{"compound": "GaAl3N3Sb", "system": "atomically thin sheet", "method": "r2SCAN+D4", "remark": "doubtful", "work function Φ [eV]": 4.6}
{"compound": "Pd4Ni", "system": "(001)-oriented film, ~9 Å slab cut parallel to the {100} planes of the cubic parent structure", "method": "GGA-PBEsol", "work function Φ [eV]": 5.2}